Computed values

- Ga2PSb (#122): LDA unit cell volume 371.0 Å³, number of atoms in the cell 16
- Ir5Al6 (Immm): PBEsol conventional cell volume 312.4 Å³, number of atoms in the cell 22
- Na9Sb2P (#71): PET-MAD-S 1.6 (machine-learned potential) unit-cell volume (Z = 2) 582.5 Å³
- InSnBr3 (#161): PET-OMAD-S (machine-learned potential) unit cell volume (hexagonal axes) 1078 Å³, number of atoms in the cell 30, volume per atom 35.93 Å³
- Hf6SnBi2 (#190): PBEsol cell volume 401.0 Å³, number of atoms in the cell 18, volume per atom 22.28 Å³
- Cu4HfW3O16 (#1): r²SCAN volume of the conventional unit cell (Z = 1) 259.7 Å³
- Ge7Si3 (Imm2): PET-MAD-S 1.6 (machine-learned potential) cell volume V 439.5 Å³, number of atoms in the cell 20
- cubic perovskite SrNbO3 (#221): MACE-MPA-0 (machine-learned potential) conventional cell volume (5 atoms) 67.86 Å³
- NaMo3O6 (P21/m): r²SCAN+rVV10 unit cell volume (20 atoms) 249.2 Å³
- BaPb(SO4)2 (#26): r²SCAN unit cell volume (Z = 2) 331.7 Å³, volume per atom 13.82 Å³
- AgCu2Ti (I-4m2): PBEsol unit cell volume (Z = 2) 111.0 Å³
- TaMoRu5Co (#107): SevenNet-0 (machine-learned potential) volume of the conventional unit cell (32 atoms) 458.6 Å³
- TaVNbRu (#99): MACE-MPA-0 (machine-learned potential) unit-cell volume 63.89 Å³, number of formula units Z 1
- B2 LaMg: revTPSS unit-cell volume (2 atoms) 60.92 Å³
- Hf3Ni (#123): OFR2 volume of the unit cell (Z = 1) 73.40 Å³
- Zr3TaC2N2 (R-3m): PBEsol cell volume V (hexagonal axes, Z = 3) 283.2 Å³, volume per atom 11.80 Å³
- ZnSnSe (P3m1): LDA cell volume 63.78 Å³, number of formula units Z 1, volume per atom 21.26 Å³
- ZrTa3Re4 (P4/mmm): r²SCAN volume of the unit cell 132.4 Å³, number of formula units Z 1, volume per atom 16.55 Å³
- Cs2RbBiF6 (#225): PBE unit cell volume (Z = 4) 993.4 Å³
- UMo2 (Cmcm): LDA unit-cell volume (24 atoms) 420.3 Å³
- CsAgBr2 (R-3m): PET-OMat-S (machine-learned potential) cell volume V (hexagonal axes, Z = 3) 418.7 Å³, volume per atom 34.90 Å³
- Sc5Ag4Cd (P4/mmm): HSEsol unit cell volume (Z = 1) 199.2 Å³
- distorted 1T-NbTe2: vdW-DF3-opt2 unit-cell volume 468.7 Å³, number of formula units Z 6
- CdZn2Se3 (#119): LDA volume of the unit cell 278.4 Å³, number of atoms in the cell 12